formula, space group, system, method, remark, result
rosiaite-type manganese(II) antimonate, -, -, DFT-HSE06, without scattering by spins, lattice thermal conductivity along a at 300 K by the Boltzmann equation in HSE06 12.20 W/(m K); lattice thermal conductivity along b at 300 K by the Boltzmann equation in HSE06 12.20 W/(m K); lattice thermal conductivity along c at 300 K by the Boltzmann equation in HSE06 5.03 W/(m K); mean lattice thermal conductivity with one isotope of each element at 300 K by the Boltzmann equation in HSE06 9.85 W/(m K); lattice thermal conductivity in its best direction at 300 K by the Boltzmann equation in HSE06 12.20 W/(m K)
Cu3POSe3, Cm, hole carriers, HSE06+SOC, -, highest power factor over relaxation time (300 K) 3.6 ×10¹⁰ W/(m K² s); highest power factor over relaxation time (600 K) 11 ×10¹⁰ W/(m K² s); highest power factor over relaxation time (900 K) 22 ×10¹⁰ W/(m K² s)
quartz-type BAsO4, P3121, B on As's site, r2SCAN with HSE06 band edges, further charges may be stable, transition level above valence band (-1/-2) 3.82 eV; transition level below conduction band (-1/-2) 2.74 eV
CdAl2S3Se, P1, -, DFT-r2SCAN, -, lattice constant a 5.625 Å; lattice constant b 5.688 Å; lattice constant c 6.467 Å